ZrTiSe₃Te (Pm), As on the Te site (next to 2 Ti and 1 Zr), 1/4 substitution / r2SCAN (remark: doubtful: it includes the strain energy of another functional's geometry) / ΔE_sub: 1.02 eV
Rb2TlMg2Br7 (I4/mmm) / r2SCAN+rVV10 shifted to the HSE06 gap / ordinary refractive index at 589 nm: 1.88 / nc(589 nm): 1.87
(100)-oriented SrCuGaSi₂ surface (I4̄m2), 6.4 Å thick / HSE06 (remark: doubtful: it includes the strain energy of another functional's geometry) / specific surface energy: 0.81 J m⁻²
CuZnCoFeS₄ (P4̄m2) / r2SCAN+rVV10 / enthalpy of formation: -0.41 eV/atom
SrZnAsF (P4/nmm), positive charge carriers (holes) / r2SCAN + SOC (remark: The undoped crystal's own electrons and holes change the coefficient by 10 μV/K or more up to 10¹⁸ per cm³ at 900 K, and the second set's often at heavier doping and lower temperature too. Those values hang on the gap, and on giving electrons and holes the same relaxation time. r2SCAN usually makes a gap too narrow. HSE06 gives these bands a gap of 1.42 eV) / maximum PF/τ at room temperature: 17 ×10¹⁰ W/(m K² s) / maximum PF/τ at 600 K: 45 ×10¹⁰ W/(m K² s) / maximum PF/τ at 900 K: 69 ×10¹⁰ W/(m K² s)
Cs₆SrBr₈ (R3̄) / r2SCAN+rVV10 / nearest-neighbour Sr–Br distance: 3.05 Å / nearest-neighbour Cs–Br distance: 3.59 Å
TaNb₂ (I4/mmm) / r2SCAN / elastic constant C11: 269 GPa / elastic constant C12: 138 GPa / elastic constant C13: 147 GPa / elastic constant C33: 266 GPa / elastic constant C44: 31.0 GPa / elastic constant C66: 29.4 GPa
LaCuAsP (I4/mmm) / r2SCAN / average imaginary part of the interband relative permittivity (800–2500 nm): 14
glassy In₀.₅Zn₀.₂₂Sn₀.₂Ga₀.₀₈O₁.₄₉ / r2SCAN with HSE06's shift (remark: a learned potential made the glass) / n at 633 nm: 2.100
(112̄0)-oriented Mn₃CrSe₆ surface (R3̄) / r2SCAN / specific surface energy: 0.52 J m⁻²
GaN/CaTiO₃ interface / dielectric-dependent PBE0 (remark: a learned potential made the glass) / calculated insulator band gap: 5.733 eV
Ba₂ZnHfGeO₃ (P4/nmm) / r2SCAN / bulk modulus: 94 GPa
zinc selenide (R3m), +2% (0001) biaxial strain / r2SCAN / wavenumber of the lowest-lying optical phonon at the Brillouin zone centre (negative if imaginary): 45.00 cm⁻¹
Cs₃EuF₆ (R3̄m) / r2SCAN / density of states effective mass for electrons: 19 m_e / Nc at room temperature: 2.1e+21 cm^-3 / ΔE to next CB (same spin): 3.60 eV / energy separation to the opposite-spin conduction band minimum: 3.67 eV / DOS effective mass m*_DOS (holes): 32 m_e / effective valence band density of states (300 K): 4.5e+21 cm^-3
Na2Ca3Ta2O9 (R32) / r2SCAN / calculated min. direct gap: 4.37 eV / calculated Eg^SOC: 4.24 eV
Ba3Sr4Ag2 (C2/m) / r2SCAN / enthalpy of formation: -0.11 eV/atom